First-principles data

Crystal & Symmetry & Functional & Result \\
\hline
LiNiVO4 & P4122 & r2SCAN+U & conventional cell volume (28 atoms) 275.2 Å³ \\
cubic Sr4PoS3 & Pm-3m & optB88-vdW & unit cell volume (Z = 1) 247.4 Å³ \\
monoclinic Ca2AlGeAs & P2_1/m & r2SCAN+rVV10 & volume of the unit cell 243.2 Å³; number of formula units Z 2 \\
monoclinic Al2Ni & C2/c & MACE-MPA-0 (machine-learned potential) & unit cell volume 159.5 Å³; number of formula units Z 4; volume per atom 13.29 Å³ \\
YNiGe2 & R-3m & r2SCAN meta-GGA & conventional cell volume (hexagonal axes) 211.9 Å³; number of atoms in the cell 12 \\
rhombohedral Au3VS3Te & R3m & DFT-LDA & conventional cell volume (hexagonal axes) 580.0 Å³; number of formula units Z 3 \\
PbTaO3Se & Amm2 & MACE-MPA-0 (machine-learned potential) & volume of the unit cell (12 atoms) 268.4 Å³; volume per atom 22.37 Å³ \\
GaTe & P63mc & MACE-MPA-0+D3(BJ) (machine-learned potential) & volume of the unit cell (16 atoms) 465.9 Å³ \\
tetragonal Sr4PbTe5 & I4/m & mBEEF & unit-cell volume (Z = 2) 755.3 Å³ \\
tetragonal Nb3W5 & P4/mmm & MACE-MPA-0 (machine-learned potential) & volume of the conventional unit cell (8 atoms) 134.1 Å³ \\
wurtzite CdTe & P63mc & DFT (PBE) & volume of the conventional unit cell (Z = 2) 145.7 Å³ \\
triclinic P4S13 & P1 & PBE+D3 & unit cell volume (17 atoms) 462.9 Å³ \\
monoclinic MgHfO2(OH)2 & P2_1/c & r2SCAN+rVV10 & unit-cell volume (16 atoms) 144.2 Å³ \\
monoclinic Lu2TaNbO8 & C2 & DFT (PBEsol) & cell volume 281.7 Å³; number of formula units Z 2 \\
Cd3ZnTe4 & Cm & bond-order (force field) & cell volume V 516.4 Å³; number of formula units Z 2 \\
monoclinic CoNiSi2 & P2_1 & DFT (PBE) & unit cell volume (8 atoms) 88.97 Å³; volume per atom 11.12 Å³ \\
monoclinic CdZnSiO4 & P2/m & SevenNet-0+D3(BJ) (machine-learned potential) & unit cell volume 141.2 Å³; number of formula units Z 2 \\
cubic NiCu & Pm-3m & DFT (PBE) & conventional cell volume 22.73 Å³; number of formula units Z 1; volume per atom 11.36 Å³ \\
orthorhombic V3RhPt4 & Amm2 & MACE-MPA-0 (machine-learned potential) & unit cell volume 231.0 Å³; number of atoms in the cell 16; volume per atom 14.44 Å³ \\
orthorhombic Y2Zr2PbSb & Imma & HSE12s & cell volume 626.6 Å³; number of atoms in the cell 24 \\
tetragonal MoOCl3 & P-42_1m & r2SCAN+U+rVV10 & unit cell volume 445.8 Å³; number of atoms in the cell 20 \\
Na2CdGe2S6 & Cc & AM05 & unit cell volume (44 atoms) 1089 Å³ \\
K2LiMnO4 & C2/m & r2SCAN+U & cell volume V (Z = 4) 470.7 Å³ \\
monoclinic GaAl7N2As6 & Pm & PET-OMAD-S (machine-learned potential) & cell volume V (16 atoms) 309.6 Å³ \\